With r2SCAN+rVV10, we obtain for RbClF4 [I4/mcm] a volume of 18 Å³ per atom.
With r2SCAN+rVV10, we obtain for GaAsO3 [#148] a volume of 13 Å³ per atom.
Calculations on fluorotribromomethane [#62] with r2SCAN+rVV10 yield a formation energy of -0.3 eV per atom.
With HSE06 hybrid DFT, we obtain for sodium lutetium tetrafluoride [#123] a calculated least direct gap of 9.07 eV.